Simulation summary

## rock-salt MgS (Fm3̄m, cubic), neutral S vacancy defect, S-rich regime
r²SCAN results
formation energy E_f: 4.80 eV